Mg2MnO4 (space group P4122) (element: O, face: (0 0 1)) was studied in r2SCAN meta-GGA, where its energy of a vacancy of O in a face equals 2.79 eV.
NiFe2Si2O8 (space group P21/c) (element: O, u: Fe 4) was studied in r2SCAN+U with 4 eV on Fe, where its energy of a vacancy of O in a face equals 2.48 eV.
Within r2SCAN+U, monoclinic CoCa2TeO6 (space group P2_1/c) is found to have an energy of a vacancy of O in a face of 3.13 eV.